Simulation summary

compound  space group  method  remark  result  measured
CaRhAs  I4/mmm  DFT (r2SCAN)  -  permittivity at 633 nm (ε1) 2.1; permittivity at 633 nm (ε2) 11  -
RhAsSe  Pca2$_{1}$  DFT (r2SCAN)  -  mean Bader charge (Rh) 0.08 e; mean Bader charge (As) 0.23 e; mean Bader charge (Se) -0.31 e  -
PbHoCuSe$_{3}$  Pnma  r2SCAN shifted to the HSE06 gap  4f levels left out  calculated onset above band gap 0.15 eV; onset of direct absorption at 10 per μm 2.69 eV; direct absorption at 589 nm 0.00 per μm; efficiency of an ideal solar cell 0.5 μm thick by direct absorption 16.7 %  -
barium iridium trioxide  C2/c  r2SCAN+rVV10  the magnetic order is undecided  magnetic moment 0.19 μB/atom  BaIrO3 (9R, C2/m): saturation moment per atom 0.006 μB (single crystal, weak ferromagnetism, approximate, below Tc)